Calculated properties

Compound; Space group; Method; Remark; Formation enthalpy [eV/atom]
KGaTe2; I-42d; DFT-PBEsol; -; -0.63
trigonal SrTa2O6 (strontium metatantalate); P-31m, No. 162; MS2; -; -3.01
Li2BaSrAs2; P-3m1; rSCAN; doubtful: it includes the strain energy of another functional's geometry; -1.17
CuAlS2; P-42c; DFT-r2SCAN; -; -0.97
tetragonal Zn2SnSe4; I-42m, No. 121; DFT-r2SCAN; -; -0.65
tetragonal Ba4SbTe2Cl; I4/mmm, No. 139; vdW-DF-cx; -; -1.89
orthorhombic PtSbTe; Pmn21, No. 31; DFT-HSE06; -; -0.49
ScTeSe4; C2/m; r2SCAN+rVV10; -; -0.72